HSE03 run on Sc2PdCu2 (I4/mmm, No. 139) finished: mean density of states in a window of roughly ±0.2 eV centred on EF = 0.427 states/eV per atom
rMS-RPBEl run on PtAl4Si (R-3m, No. 166) finished: mean density of states in a window of roughly ±0.2 eV centred on EF = 0.296 states/eV per atom